DFT results

At the DFT-PBEsol level, hexagonal InPd (P6_3/mmc) shows a cell volume of 79.35 Å³ and a number of atoms in the cell of 4.
At the MACE-MPA-0 (machine-learned potential) level, tetragonal calcium ruthenium trioxide (I4/mcm) shows a cell volume (Z = 4) of 237.0 Å³.
According to DFT-PBEsol, triclinic Y4SeS7 (P1) has a cell volume of 270.7 Å³ and a number of formula units Z of 1.
According to MACE-MPA-0 (machine-learned potential), cubic LaCu4In (F-43m) has a cell volume of 408.2 Å³, a number of formula units Z of 4 and a volume per atom of 17.01 Å³.
At the DFT-PBE level, rhombohedral TiCoAl2 (R-3m) shows a cell volume (hexagonal axes) of 174.7 Å³ and a number of atoms in the cell of 12.
According to PET-MAD-S 1.6 (machine-learned potential), MgAu2ZnSn (P3m1) has a cell volume (Z = 1) of 99.28 Å³.
According to r2SCAN+rVV10, monoclinic Cs2RbYBr6 (P2_1/c) has a cell volume of 806.8 Å³, a number of atoms in the cell of 20 and a volume per atom of 40.34 Å³.
According to MACE-MPA-0+D3(BJ) (machine-learned potential), tetragonal Ba2Ca2SbBiS (I4mm) has a cell volume of 489.2 Å³ and a number of formula units Z of 2.